[r²SCAN+rVV10] thallium aluminum iodide TlAlI4 (P21/c, monoclinic), (010) surface, terminated by I (out of AlI2), with I, AlI (out of AlI2) and I beneath: average surface stress (fxx + fyy)/2 (positive in tension) = 0.0 N/m
[PET-OMAD-S+D3(BJ) (machine-learned potential)] Cd2MgSTe2 (I-4m2, tetragonal): bulk modulus B = 48 GPa